First-principles data

S2 Te1 Zn3 (space group I-4m2, No. 119) by Stillinger-Weber (force field) -> shear modulus (Hill average) 29.04 GPa, Young's modulus (Hill average) 78.64 GPa, elastic constant C11 167.5 GPa, elastic constant C12 62.29 GPa, elastic constant C13 68.27 GPa, elastic constant C33 100.4 GPa
Ca2 Ga2 In1 (space group Immm, No. 71) by PET-MAD-S 1.6 (machine-learned potential) -> shear modulus (Hill average) 24.36 GPa, Young's modulus (Hill average) 61.35 GPa, Poisson's ratio (Hill average) 0.259, longitudinal speed of sound in a polycrystal 4.111 km/s, transverse speed of sound in a polycrystal 2.344 km/s, elastic Debye temperature 265.1 K
Au1 Cu7 (space group Fm-3m, No. 225) by EAM (force field) -> shear modulus (Hill average) 26.66 GPa, Young's modulus (Hill average) 73.98 GPa, elastic constant C11 122.7 GPa, elastic constant C12 103.5 GPa, elastic constant C44 51.22 GPa, Poisson's ratio (Hill average) 0.388
O8 P2 Sr1 V1 (space group C2/m, No. 12) by GGA-PBEsol -> shear modulus (Hill average) 49.15 GPa, Young's modulus (Hill average) 120.0 GPa, largest spin moment on one atom 0.833 μB, Poisson's ratio (Hill average) 0.221, longitudinal speed of sound in a polycrystal 6.167 km/s, transverse speed of sound in a polycrystal 3.690 km/s
Y3CuO6 (space group P-1) by N12 -> shear modulus (Hill average) 68.13 GPa, Young's modulus (Hill average) 177.7 GPa, Poisson's ratio (Hill average) 0.304, longitudinal speed of sound in a polycrystal 6.561 km/s, transverse speed of sound in a polycrystal 3.483 km/s
As1 La1 Mg1 O1 (space group P4/nmm, No. 129) by SevenNet-0 (machine-learned potential) -> shear modulus (Hill average) 36.34 GPa, Young's modulus (Hill average) 92.46 GPa, elastic constant C11 139.9 GPa, elastic constant C12 51.08 GPa, elastic constant C13 43.43 GPa, elastic constant C33 79.50 GPa
As1 C2 In1 Ta4 (space group P-6m2, No. 187) by PET-OMat-S (machine-learned potential) -> shear modulus (Hill average) 109.7 GPa, Young's modulus (Hill average) 273.7 GPa, elastic constant C11 298.3 GPa, elastic constant C12 84.99 GPa, elastic constant C13 135.3 GPa, elastic constant C33 328.9 GPa
Cs1 F3 Ta1 (space group Pm-3m, No. 221) by SevenNet-l3i5 (machine-learned potential) -> shear modulus (Hill average) 21.98 GPa, Young's modulus (Hill average) 60.11 GPa, elastic constant C11 166.9 GPa, elastic constant C12 29.63 GPa, elastic constant C44 7.68 GPa, highest zone-centre vibration of the computed cell 433.2 cm⁻¹
rock-salt MgTe by r²SCAN -> shear modulus (Hill average) 34.22 GPa, Young's modulus (Hill average) 83.76 GPa, elastic constant C11 95.67 GPa, elastic constant C12 28.02 GPa, elastic constant C44 34.48 GPa, highest zone-centre vibration of the computed cell 168.2 cm⁻¹
TiCuAu (space group P6/mmm), 1 + 1 superlattice by PET-OMat-S (machine-learned potential) -> shear modulus (Hill average) 42.18 GPa, Young's modulus (Hill average) 114.6 GPa, elastic constant C11 230.6 GPa, elastic constant C12 141.6 GPa, elastic constant C13 55.51 GPa, elastic constant C33 255.8 GPa
Pb2HgSnTe4 (space group R3m) by PET-OMAD-S (machine-learned potential) -> shear modulus (Hill average) 4.62 GPa, Young's modulus (Hill average) 13.36 GPa, elastic constant C11 51.65 GPa, elastic constant C12 39.59 GPa, elastic constant C13 35.40 GPa, elastic constant C33 55.09 GPa
InCoS2 (space group R-3m), on the lattice of AuCoS2 by GGA-PBEsol (remark: doubtful: a control may not isolate what it is meant to, or may not be quite as described) -> shear modulus (Hill average) 33.22 GPa, Young's modulus (Hill average) 92.34 GPa, elastic constant C44 12.28 GPa
ordered Ga2S0.5Se2.5 (space group C2/m, No. 12) by PET-OMAD-S (machine-learned potential) -> shear modulus (Hill average) 18.62 GPa, Young's modulus (Hill average) 48.31 GPa, Poisson's ratio (Hill average) 0.297, longitudinal speed of sound in a polycrystal 3.404 km/s, transverse speed of sound in a polycrystal 1.829 km/s, elastic Debye temperature 220.2 K
Bi1 Lu4 P3 (space group Pm-3m, No. 221) by GGA-PBEsol -> shear modulus (Hill average) 58.40 GPa, Young's modulus (Hill average) 142.7 GPa, elastic constant C11 214.4 GPa, elastic constant C12 20.87 GPa, elastic constant C44 41.13 GPa, Poisson's ratio (Hill average) 0.222
Bi2 O6 Ra1 (space group P-31m, No. 162) by GGA-PBEsol -> shear modulus (Hill average) 29.50 GPa, Young's modulus (Hill average) 77.98 GPa, elastic constant C11 147.3 GPa, elastic constant C12 80.28 GPa, elastic constant C13 42.93 GPa
In1 Nb3 Ru4 (space group R-3m, No. 166) by PET-MAD-S 1.6 (machine-learned potential) -> shear modulus (Hill average) 26.97 GPa, Young's modulus (Hill average) 77.09 GPa, elastic constant C11 268.6 GPa, elastic constant C12 161.9 GPa, elastic constant C13 128.2 GPa, elastic constant C33 263.9 GPa
ordered Si0.25Ge0.75SSe (space group P1, No. 1) by PET-OMat-S (machine-learned potential) -> shear modulus (Hill average) 11.89 GPa, Young's modulus (Hill average) 28.95 GPa, highest zone-centre vibration of the computed cell 492.2 cm⁻¹, energy of mixing from GeSSe and SiSSe in the Cc structure -1.940 meV/atom, Poisson's ratio (Hill average) 0.217, longitudinal speed of sound in a polycrystal 3.067 km/s
Ag3 Hf1 Ti1 (space group P4mm, No. 99) by PET-OMat-S (machine-learned potential) -> shear modulus (Hill average) 37.30 GPa, Young's modulus (Hill average) 100.9 GPa, elastic constant C11 130.6 GPa, elastic constant C12 118.2 GPa, elastic constant C13 90.13 GPa, elastic constant C33 166.6 GPa
Bi1 Ca1 Te3 (space group C2/m, No. 12) by PET-OMAD-S (machine-learned potential) (remark: doubtful: it relaxed to a cell whose proportions differ from the given one's by over 8%) -> shear modulus (Hill average) 5.06 GPa, Young's modulus (Hill average) 14.21 GPa, Poisson's ratio (Hill average) 0.405, longitudinal speed of sound in a polycrystal 2.432 km/s, transverse speed of sound in a polycrystal 0.973 km/s, elastic Debye temperature 96.53 K
Cd3Hg2Se4Te (space group Imm2) by Stillinger-Weber (force field) -> shear modulus (Hill average) 23.06 GPa, Young's modulus (Hill average) 59.97 GPa, Poisson's ratio (Hill average) 0.300, longitudinal speed of sound in a polycrystal 3.457 km/s, transverse speed of sound in a polycrystal 1.848 km/s, elastic Debye temperature 199.9 K
O1 P1 Sc1 Zn1 (space group R-3m, No. 166) by MACE-MPA-0+D3(BJ) (machine-learned potential) -> shear modulus (Hill average) 53.92 GPa, Young's modulus (Hill average) 140.8 GPa, elastic constant C11 196.1 GPa, elastic constant C12 95.69 GPa, elastic constant C13 73.92 GPa, elastic constant C33 206.2 GPa
Hf8 Mo1 V1 (space group P21/m, No. 11), 2 + 2 superlattice by MACE-MPA-0 (machine-learned potential) -> shear modulus (Hill average) 35.48 GPa, Young's modulus (Hill average) 96.35 GPa, Poisson's ratio (Hill average) 0.358, longitudinal speed of sound in a polycrystal 3.556 km/s, transverse speed of sound in a polycrystal 1.674 km/s, elastic Debye temperature 204.4 K
Au3 Ti1 (space group P4/mmm, No. 123) by EAM (force field) -> shear modulus (Hill average) 25.47 GPa, Young's modulus (Hill average) 72.05 GPa, elastic constant C11 186.6 GPa, elastic constant C12 102.1 GPa, elastic constant C13 132.5 GPa, elastic constant C33 159.9 GPa
RbBe4As2P (space group C2/m) by SevenNet-0 (machine-learned potential) -> shear modulus (Hill average) 19.82 GPa, Young's modulus (Hill average) 51.64 GPa, elastic constant C11 68.72 GPa, elastic constant C12 29.87 GPa, elastic constant C13 27.48 GPa, elastic constant C33 87.96 GPa
Ag1 Bi1 Ca2 Te4 (space group P2/m, No. 10) by PET-MAD-S 1.6 (machine-learned potential) -> shear modulus (Hill average) 17.91 GPa, Young's modulus (Hill average) 46.99 GPa, Poisson's ratio (Hill average) 0.312, longitudinal speed of sound in a polycrystal 3.312 km/s, transverse speed of sound in a polycrystal 1.731 km/s, elastic Debye temperature 182.5 K
As1 Ga2 Mg4 N8 P1 (space group Pm, No. 6) by GGA-PBEsol -> shear modulus (Hill average) 78.91 GPa, Young's modulus (Hill average) 202.6 GPa, highest zone-centre vibration of the computed cell 893.1 cm⁻¹, energy of mixing from Mg2GaPN4 and Mg2GaAsN4 in the Pmn21 structure 4.368 meV/atom, Poisson's ratio (Hill average) 0.284, longitudinal speed of sound in a polycrystal 7.948 km/s
AgHgAlGaO4 (space group P3m1), 1 + 1 superlattice by SevenNet-l3i5 (machine-learned potential) -> shear modulus (Hill average) 41.42 GPa, Young's modulus (Hill average) 112.2 GPa, highest zone-centre vibration of the computed cell 657.6 cm⁻¹, Poisson's ratio (Hill average) 0.355
Ag7 Al1 (space group Fm-3m, No. 225) by PET-OMAD-S (machine-learned potential) -> shear modulus (Hill average) 38.27 GPa, Young's modulus (Hill average) 103.2 GPa, elastic constant C11 145.4 GPa, elastic constant C12 96.80 GPa, elastic constant C44 51.91 GPa, Poisson's ratio (Hill average) 0.348
Ge1 N1 Na1 O1 (space group Pmmn, No. 59) by MACE-MPA-0 (machine-learned potential) -> shear modulus (Hill average) 60.58 GPa, Young's modulus (Hill average) 150.1 GPa, Poisson's ratio (Hill average) 0.239, longitudinal speed of sound in a polycrystal 6.096 km/s, transverse speed of sound in a polycrystal 3.569 km/s, elastic Debye temperature 530.3 K
Al2 Fe3 Ga1 (space group P4/mmm, No. 123) by MACE-MPA-0 (machine-learned potential) -> shear modulus (Hill average) 72.30 GPa, Young's modulus (Hill average) 182.5 GPa, elastic constant C11 165.2 GPa, elastic constant C12 112.2 GPa, elastic constant C13 104.9 GPa, elastic constant C33 176.7 GPa
Au1 La1 Mg1 Sb2 (space group P3m1, No. 156) by GGA-PBEsol -> shear modulus (Hill average) 18.19 GPa, Young's modulus (Hill average) 48.94 GPa, elastic constant C11 109.3 GPa, elastic constant C12 39.50 GPa, elastic constant C13 32.91 GPa
Al3 Nb1 Ru2 (space group P4/mmm, No. 123) by PET-OMat-S (machine-learned potential) -> shear modulus (Hill average) 95.26 GPa, Young's modulus (Hill average) 241.3 GPa, elastic constant C11 299.8 GPa, elastic constant C12 105.4 GPa, elastic constant C13 120.7 GPa, elastic constant C33 258.0 GPa